Calculated properties

According to PBEsol, beryllium telluride (No. 216) (+1.5% strain along the [001] axis, no transverse cell relaxation) has a ΔE vs. the undeformed cell of 1.329 meV/atom and an applied uniaxial stress (σ > 0 for tension) of 1.497 GPa.
At the r2SCAN level, chalcopyrite zinc tin nitride (+0.5% (001) biaxial strain) shows a ΔE vs. the undeformed cell of 0.354 meV/atom and a ⟨σ∥⟩ (tension positive) of 0.837 GPa.